## Pd3Zn2 in P4/mmm
r²SCAN results
average Bader charge of Pd: -0.33 e
average Bader charge of Zn: 0.49 e

## FeTe3O7Cl in P2_1/c
r2SCAN+U+rVV10 results
average Bader charge of Fe: 1.94 e
average Bader charge of Te: 2.45 e
average Bader charge of Cl: -0.68 e
average Bader charge of O: -1.23 e

## SrMn(CO3)2 in R-3
r2SCAN+U results
average Bader charge of Sr: 1.71 e
average Bader charge of Mn: 1.63 e
average Bader charge of C: 2.36 e
average Bader charge of O: -1.34 e

## ZnPdP2O7 in Imma
r²SCAN results
average Bader charge of Zn: 1.51 e
average Bader charge of Pd: 0.95 e
average Bader charge of P: 3.87 e
average Bader charge of O: -1.46 e

## Y3Mg3Pt2Cu in P-62m
r²SCAN results
average Bader charge of Y: 1.62 e
average Bader charge of Mg: 1.35 e
average Bader charge of Pt: -2.92 e
average Bader charge of Cu: -3.05 e

## FePt9Sn2 in P4/mmm
r²SCAN results
average Bader charge of Fe: 1.08 e
average Bader charge of Pt: -0.40 e
average Bader charge of Sn: 1.24 e

## Cu3Ta7O19 in P63/m
r²SCAN results
average Bader charge of Cu: 0.70 e
average Bader charge of Ta: 3.07 e
average Bader charge of O: -1.24 e

## Sc3Cu2Zn7 in R-3m
r²SCAN results
average Bader charge of Sc: 1.51 e
average Bader charge of Cu: -0.45 e
average Bader charge of Zn: -0.52 e

## Ca2GaRuO6 in P2_1/c
r²SCAN results
average Bader charge of Ca: 1.61 e
average Bader charge of Ga: 2.03 e
average Bader charge of Ru: 2.11 e
average Bader charge of O: -1.22 e

## SrZn2GaSi in I4mm
r²SCAN results
average Bader charge of Sr: 1.36 e
average Bader charge of Zn: -0.02 e
average Bader charge of Ga: -0.47 e
average Bader charge of Si: -0.83 e

## Rb2CdUTe4 in P2/m
r2SCAN+rVV10 results
average Bader charge of Rb: 0.77 e
average Bader charge of Cd: 0.73 e
average Bader charge of U: 1.79 e
average Bader charge of Te: -1.02 e

## C17H13BrClNO in P-1
r2SCAN+rVV10 results
average Bader charge of C: 0.04 e
average Bader charge of H: 0.16 e
average Bader charge of O: -1.23 e
average Bader charge of N: -1.13 e
average Bader charge of Br: -0.12 e
average Bader charge of Cl: -0.26 e

## ScNb2Mn9 in C2/m
r²SCAN results
average Bader charge of Sc: 1.56 e
average Bader charge of Nb: 0.64 e
average Bader charge of Mn: -0.32 e

## LaPdGa4 in Cmcm
r²SCAN results
average Bader charge of La: 1.41 e
average Bader charge of Pd: -1.02 e
average Bader charge of Ga: -0.10 e

## Bi2MgFeO6 in R3
r2SCAN+U results
average Bader charge of Bi: 2.04 e
average Bader charge of Mg: 1.76 e
average Bader charge of Fe: 1.90 e
average Bader charge of O: -1.29 e

## ScZr2AlN in P4/mmm
r²SCAN results
average Bader charge of Sc: 1.43 e
average Bader charge of Zr: 1.14 e
average Bader charge of Al: -1.63 e
average Bader charge of N: -2.08 e

## GaW4S8 in F-43m
r²SCAN results
average Bader charge of Ga: 1.31 e
average Bader charge of W: 1.38 e
average Bader charge of S: -0.85 e

## CaRuIrC2 in I-4m2
r²SCAN results
average Bader charge of Ca: 1.45 e
average Bader charge of Ru: 0.33 e
average Bader charge of Ir: 0.00 e
average Bader charge of C: -0.89 e

## Y6SnAs2S3 in C2/m
r²SCAN results
average Bader charge of Y: 1.77 e
average Bader charge of Sn: -1.90 e
average Bader charge of As: -1.93 e
average Bader charge of S: -1.61 e

## BaMg4Ag2 in P4_2/mnm
r²SCAN results
average Bader charge of Ba: 1.17 e
average Bader charge of Mg: 1.07 e
average Bader charge of Ag: -2.72 e

## BaNiIO6 in P312
r²SCAN results
average Bader charge of Ba: 1.72 e
average Bader charge of Ni: 1.47 e
average Bader charge of I: 3.59 e
average Bader charge of O: -1.13 e

## CoSe5 in P2/m
r²SCAN results
average Bader charge of Co: 0.53 e
average Bader charge of Se: -0.11 e

## Ca3CuAg2 in Pnma
r²SCAN results
average Bader charge of Ca: 1.33 e
average Bader charge of Cu: -0.87 e
average Bader charge of Ag: -1.56 e

## FePt2 in C2/m
r²SCAN results
average Bader charge of Fe: 0.81 e
average Bader charge of Pt: -0.41 e